Calculated properties

CuPS3 (R-3, #148) by r²SCAN+rVV10 => formation energy relative to the convex hull 59 meV atom⁻¹, energy of cohesion 3.63 eV/atom, density of states at the Fermi energy 0.36 per eV per atom, bare linear specific-heat coefficient γb 4.20 mJ/(mol K²), theoretical density 3.35 g/cm³
amorphous Al–Zr–Hf–O (16.6 at.% Al, 13.7 at.% Zr, 5.8 at.% Hf and 63.9 at.% O) by r²SCAN+rVV10 (remark: a learned potential made the glass) => vibrational entropy at 300 K 1.98 k_B per atom, zero-point vibrational energy 77.8 meV atom⁻¹
AgPd2S (P2_1/c, #14) by DFT-r2SCAN => formation energy relative to the convex hull 82 meV atom⁻¹, energy of cohesion 3.70 eV/atom, density of states at the Fermi energy 0.52 per eV per atom, bare linear specific-heat coefficient γb 4.88 mJ/(mol K²), theoretical density 8.91 g/cm³
Cu2ZnAl (P4/mmm) by DFT-r2SCAN => formation energy relative to the convex hull 10 meV atom⁻¹, energy of cohesion 3.39 eV/atom, density of states at the Fermi energy 0.18 per eV per atom, bare linear specific-heat coefficient γb 1.68 mJ/(mol K²), theoretical density 7.21 g/cm³
GaSr2LiAs2F2 (P-4m2, #115) by r²SCAN, harmonic, at constant volume => Cv (r2SCAN, harmonic, T = 298 K) 182.4 J/(mol K)
RhYCa2 (Amm2, #38) by r²SCAN+rVV10 => formation energy relative to the convex hull 122 meV atom⁻¹, energy of cohesion 3.96 eV/atom, density of states at the Fermi energy 0.58 per eV per atom, bare linear specific-heat coefficient γb 5.48 mJ/(mol K²), theoretical density 3.63 g/cm³
FeLaF6 (R-3, #148) by a learned potential, harmonic, at constant volume, without any electrons' part, on a structure that the potential relaxed and DFT didn't => harmonic vibrational heat capacity at T = 298 K using a machine-learning force field (MLFF) 168.0 J/(mol K)
V2Ca2O7 (C2/m, #12) by DFT-r2SCAN => min. optical phonon freq. at Γ (imag. as negative) 117.1 cm-1, coefficient of linear expansion at 300 K averaged over the three principal axes 2.830 10⁻⁶/K, Grüneisen coefficient at a temperature of 300 K 0.314, heat capacity at 300 K under constant pressure 204.1 J/(mol K), 298.15 K entropy 221.9 J/(mol K) [experimental value: V2Ca2O7 (P-1): heat capacity = 213.9 J/(mol K) (298 K), standard entropy = 52.7 cal/(mol K) (298 K)]
Cu8Al (I4/mmm) by DFT-r2SCAN => formation energy relative to the convex hull 6 meV atom⁻¹, energy of cohesion 3.95 eV/atom, density of states at the Fermi energy 0.30 per eV per atom, bare linear specific-heat coefficient γb 6.48 mJ/(mol K²), theoretical density 8.43 g/cm³
SmCoSb2 (P4/nmm), (100) surface, 8.6 Å film by PBEsol+DMFT => electronic specific heat coefficient Cel/T 16.576 mJ/(mol K²)
Co4Rh (R-3m, #166) by PBEsol+DMFT => electronic specific heat coefficient Cel/T 58.70 mJ/(mol K²)
Rh4Ni5Cr4 (I4/m, #87) by DFT-r2SCAN => formation energy relative to the convex hull 72 meV atom⁻¹, energy of cohesion 4.56 eV/atom, density of states at the Fermi energy 1.04 per eV per atom, bare linear specific-heat coefficient γb 31.9 mJ/(mol K²), theoretical density 9.44 g/cm³
LaY2Au6 (Immm) by DFT-r2SCAN => formation energy relative to the convex hull 84 meV atom⁻¹, energy of cohesion 4.46 eV/atom, density of states at the Fermi energy 0.49 per eV per atom, bare linear specific-heat coefficient γb 10.44 mJ/(mol K²), theoretical density 12 g/cm³, heat of formation with spin-orbit effects included -0.839 eV/atom
shimazakiite-4O (Ca2B2O5) by DFT-r2SCAN => Cv (T = 50 K) 17.1 J/(mol K), Cv (T = 100 K) 59.4 J/(mol K), Cv (T = 200 K) 113.4 J/(mol K), Cv (T = 298 K) 144.0 J/(mol K), Cv (T = 600 K) 189.9 J/(mol K), Cv (T = 1000 K) 209.7 J/(mol K) [experimental value: Ca2B2O5 (α): heat capacity = 148 J/(mol K) (300 K)]
Sr2MoWO6 (P-1) by PBEsol+DMFT => electronic specific heat coefficient Cel/T 24.00 mJ/(mol K²)
BaSe2S (P-42_1m, #113) by r²SCAN+rVV10 => Cv (T = 50 K) 45.2 J/(mol K), Cv (T = 100 K) 72.4 J/(mol K), Cv (T = 200 K) 89.2 J/(mol K), Cv (T = 298 K) 94.4 J/(mol K), Cv (T = 600 K) 98.4 J/(mol K), Cv (T = 1000 K) 99.2 J/(mol K)
AlY8 (I4/mmm, #139) by DFT-r2SCAN => formation energy relative to the convex hull 108 meV atom⁻¹, energy of cohesion 4.07 eV/atom, density of states at the Fermi energy 1.06 per eV per atom, bare linear specific-heat coefficient γb 22.59 mJ/(mol K²), theoretical density 4.38 g/cm³
Ni2VSi3 (I-42d, #122) by PBEsol+DMFT => electronic specific heat coefficient Cel/T 24.840 mJ/(mol K²)
Ca4Te2SeS (P2/m, #10) by r²SCAN+rVV10 => vibrational entropy at 50 K 29.6 J/(mol K), vibrational entropy at 100 K 99.2 J/(mol K), vibrational entropy at 200 K 211.2 J/(mol K), vibrational entropy at 298 K 284.8 J/(mol K), vibrational entropy at 600 K 420.8 J/(mol K), vibrational entropy at 1000 K 522.4 J/(mol K)
NbN (Fm-3m, #225) by PBEsol+DMFT at 600 K, paramagnetic => DFT+DMFT mass enhancement factor 1.11, γ_DMFT per f.u. 2.4 mJ/(mol K²), instantaneous local moment from dynamical mean-field theory 1.59 Bohr magnetons, long-lived local magnetic moment (DMFT) 0.06 Bohr magnetons, paramagnetic DMFT band gap 0.0 eV [experimental value: band gap = 0 eV (δ, cubic, a metal, no gap); NbN (phase not stated): Sommerfeld coefficient = 2.6 mJ/(mol K²) (low-temperature specific heat)]
melt-quenched amorphous Cu0.64La0.23Al0.13 by DFT-r2SCAN (remark: a learned potential made the glass) => DOS at EF 0.52 per eV per atom, bare Sommerfeld coefficient 1.4 ×10⁻⁴ k_B/K per atom
YCaSi4 (Immm, #71) by DFT-r2SCAN => formation energy relative to the convex hull 91 meV atom⁻¹, energy of cohesion 4.59 eV/atom, density of states at the Fermi energy 0.42 per eV per atom, bare linear specific-heat coefficient γb 5.94 mJ/(mol K²), theoretical density 3.37 g/cm³
InCuScY (F-43m, #216) by DFT-r2SCAN => formation energy relative to the convex hull 104 meV atom⁻¹, energy of cohesion 3.97 eV/atom, density of states at the Fermi energy 0.61 per eV per atom, bare linear specific-heat coefficient γb 5.80 mJ/(mol K²), theoretical density 5.88 g/cm³
Y3RuZn2 (P4/mmm) by PBEsol+DMFT => electronic specific heat coefficient Cel/T 12.006 mJ/(mol K²)